DFT-PBEsol run on CrAu5 intermetallic (P2/m) (remark: not the ground state; doubtful: it relaxed to a cell whose proportions differ from the given one's by over 8%) finished: net magnetic moment = 4.18 μB per formula unit
DFT-r2SCAN run on Mn4FeGa intermetallic (Cm) finished: net magnetic moment = 0.00 μB/formula unit
r²SCAN+rVV10 run on K2Zn5As4 (Cmcm) finished: total magnetic moment = 0.00 μB/formula unit
r²SCANh run on NaMo6Se8 (P1) finished: magnetic moment = 0.00 μB/formula unit
r²SCAN+U+rVV10 run on manganese fluoride Mn12F23 (P1) finished: total spin moment = 0.00 μB per formula unit
r²SCAN+rVV10 run on silver gold mercury phosphide Ag5Au3Hg4P8 (P2/m) finished: total spin moment = 0.00 μB/formula unit
rVV10 run on CoAg7 intermetallic (Fm-3m) (remark: not the ground state) finished: net magnetic moment = 1.82 μB per formula unit
r²SCAN+rVV10 run on Mg2Ti2Se5 (P21/m) (remark: the magnetic order is undecided) finished: total magnetic moment per formula unit = 2.00 μB
DFT-HSE06 run on Cu2ZnMn(AsO4)2 (C2/m) finished: total magnetic moment per formula unit = 0.00 μB
DFT-r2SCAN run on LaLuAg2Pb2 intermetallic (P3m1) finished: net moment = 0.00 μB/formula unit
DFT-r2SCAN run on Cu2IO6 (C2/m) finished: total spin moment = 3.00 μB per formula unit
DFT-r2SCAN run on calcium niobium oxide Ca3NbO6 (R-3) finished: total magnetic moment per formula unit = 1.0 μB
DFT-r2SCAN run on Ba6Mg19In4 intermetallic (F-43m) finished: total magnetic moment = 0.80 μB/formula unit
r²SCAN+U run on thallium copper oxide TlCuO (I4_1/a) finished: total magnetic moment = 0.00 μB per formula unit
DFT-HSE06 run on MnBAs2O8 (C2) (remark: the magnetic order is undecided) finished: magnetic moment = 0.00 μB per formula unit
LDA+U run on ErHBr2 (P63/mmc) (remark: another spin order may be lower) finished: magnetic moment per formula unit = 3.00 μB
DFT-r2SCAN run on lead technetium oxide PbTcO3 (P31c) finished: net magnetic moment = 0.00 μB/formula unit
r²SCAN+rVV10 run on LiZn8GaSe2S8 (P2_1) finished: total magnetic moment per formula unit = 0.00 μB
revTPSS run on palladium telluride Pd3Te2 (R32) finished: magnetic moment per formula unit = 0.00 μB
DFT-HSE06 run on YMn3In9 intermetallic (C2/m) (remark: another spin order may be lower) finished: total magnetic moment = 10.98 μB per formula unit
PBEsol+SOC run on NbFePtPd intermetallic (I-4m2) (remark: another spin order may be lower) finished: total spin moment = 1.88 μB/formula unit
M06-SX run on CrIn2SbO8 (Cmmm) (remark: other calculations of this phase find no net moment) finished: total magnetic moment = 1.00 μB per formula unit
DFT-r2SCAN run on ZrNiCu2 intermetallic (Cm) finished: total magnetic moment = 0.00 μB per formula unit
DFT-PBE run on Ba2SeS (R-3m) finished: net magnetic moment = 0.00 μB per formula unit